Computed values

formula & symmetry & case & theory & cleavage energy [J m-2] \\
\hline
TiSTe & P2/m & sheet, 4 layers & LDA & 0.31 \\